When GdRuC₂ (No. 63) is calculated with DFT-r2SCAN, the elastic tensor component C44 is 48.8 GPa, the elastic tensor component C55 is 145 GPa and the elastic tensor component C66 is 74.1 GPa.
We ran DFT-r2SCAN on CrFe₅ (No. 12) and found that its elastic tensor component C11 is 252 GPa, its elastic tensor component C12 is 110 GPa, its elastic tensor component C13 is 87.3 GPa, its elastic tensor component C22 is 229 GPa, its elastic tensor component C23 is 126 GPa and its elastic tensor component C33 is 252 GPa.
When Zr₃ZnGa₃ (No. 12) is calculated with DFT-r2SCAN, the elastic tensor component C44 is 118 GPa, the elastic tensor component C55 is 68.9 GPa, the elastic tensor component C66 is 82.3 GPa, the elastic tensor component C15 is -0.1 GPa, the elastic tensor component C25 is -2.1 GPa and the elastic tensor component C35 is 2.2 GPa.
When Ca2NbN3 (C2/c) is calculated with DFT-r2SCAN, the elastic tensor component C46 is -27.8 GPa.
When FeIr (No. 221) is calculated with DFT-r2SCAN, the elastic tensor component C11 is 316 GPa, the elastic tensor component C12 is 226 GPa and the elastic tensor component C44 is 171 GPa.
We ran DFT-r2SCAN on Sr₂Rh₃Ge (No. 166) and found that its elastic tensor component C11 is 182 GPa, its elastic tensor component C12 is 64.2 GPa, its elastic tensor component C13 is 74.0 GPa, its elastic tensor component C33 is 190 GPa, its elastic tensor component C44 is 30.8 GPa and its elastic tensor component C14 is 1.7 GPa.
We ran r²SCAN+rVV10 on Cs2AgSbCl6 double perovskite (Fm-3m) and found that its elastic tensor component C11 is 55.1 GPa, its elastic tensor component C12 is 20.8 GPa and its elastic tensor component C44 is 10.0 GPa.
We ran r²SCAN+rVV10 on C₁₃H₁₆BNO₂ (No. 15) and found that its elastic tensor component C11 is 14.9 GPa, its elastic tensor component C12 is 4.1 GPa, its elastic tensor component C13 is 7.0 GPa, its elastic tensor component C22 is 28.4 GPa, its elastic tensor component C23 is 2.3 GPa and its elastic tensor component C33 is 10.3 GPa.
When Zr₂Se₃S (No. 31) is calculated with r²SCAN+rVV10 and r²SCAN, the elastic tensor component C44 is 6.5 GPa, the elastic tensor component C55 is 7.0 GPa and the elastic tensor component C66 is 47.1 GPa.
We ran r²SCAN+rVV10 and r²SCAN on Rb₆HgS₄ (No. 186) and found that its elastic tensor component C11 is 40.6 GPa, its elastic tensor component C12 is 18.9 GPa, its elastic tensor component C13 is 17.0 GPa, its elastic tensor component C33 is 26.0 GPa and its elastic tensor component C44 is 10.7 GPa.
We ran r²SCAN+U on SrBiFeTiO6 (R3) and found that its elastic tensor component C11 is 257 GPa, its elastic tensor component C12 is 108 GPa, its elastic tensor component C13 is 52.4 GPa, its elastic tensor component C33 is 186 GPa, its elastic tensor component C44 is 55.5 GPa and its elastic tensor component C14 is 18.9 GPa.
We ran DFT-r2SCAN on Zr₅Ru (No. 12) and found that its elastic tensor component C11 is 185 GPa, its elastic tensor component C12 is 75.5 GPa, its elastic tensor component C13 is 68.6 GPa, its elastic tensor component C22 is 184 GPa, its elastic tensor component C23 is 59.1 GPa and its elastic tensor component C33 is 156 GPa.